Crystal & Symmetry & System & Functional & Remark & Result \\
\hline
potassium ytterbium bromide K6YbBr8 & Fm-3m & - & r2SCAN+rVV10 shifted to the HSE06 gap & - & absorption threshold for vertical transitions at α = 10 μm⁻¹ 7.75 eV; 589 nm absorption coefficient due to k-conserving transitions 0.00 per μm; maximum theoretical PV efficiency for a 0.5-micrometer-thick absorber (direct absorption only) 2.3 % \\
HfPtSi & Pnma & electrons & HSE06+SOC & - & Seebeck coefficient α for a doping density of 1e+18/cm³ at room temperature -11 μV/K; Seebeck coefficient α for a doping density of 1e+19/cm³ at room temperature -12 μV/K; Seebeck coefficient α for a doping density of 1e+20/cm³ at room temperature -28 μV/K; Seebeck coefficient α for a doping density of 1e+21/cm³ at room temperature -20 μV/K \\
cubic perovskite NiAgF3 & Pm-3m & - & v2-sregTM & - & net magnetization 0.00 Bohr magnetons per atom \\
ZnMnTeO6 & P-31c & - & r2SCAN+U & - & magnitude of the O quadrupole coupling constant 7.15 MHz; maximum oxygen nuclear quadrupole resonance (NQR) frequency 2.05 MHz \\
intermetallic Hf2Cr3Ir & P63/mmc & - & r²SCAN & - & Vzz(Cr) 1.29 ×10²¹ V/m²; Cr quadrupolar asymmetry parameter ηQ 0.70 \\
tantalum iron germanide TaFeGe & Pnma & - & r²SCAN & - & V/N 14.5 Å³/atom \\
In4GeS3 & I4/mmm & - & r2SCAN+SOC & The undoped crystal's own electrons and holes change the coefficient by 10 μV/K or more up to 10²¹ per cm³ at 300 K, up to 10²¹ at 600 K and up to 10²¹ at 900 K, and the second set's often at heavier doping and lower temperature too. Those values, of which some even have their sign reversed, hang on the overlap, and on giving electrons and holes the same relaxation time. r2SCAN can close a real gap. HSE06 gives these bands no gap & intrinsic Seebeck coefficient at room temperature with DOS scattering 9 μV/K; intrinsic Seebeck coefficient at 600 K with DOS scattering 14 μV/K; intrinsic Seebeck coefficient at 900 K with DOS scattering 17 μV/K \\
rubidium triiodide (RbI3) & Pnma & - & r2SCAN+SOC & - & magnitude of the valence-band spin splitting 0.00 meV; spin-splitting parameter α of the valence band 0.00 eV Å; spin-orbit-induced spin splitting in the conduction band 0.00 meV; linear spin-splitting coefficient of the conduction band 0.00 eV Å \\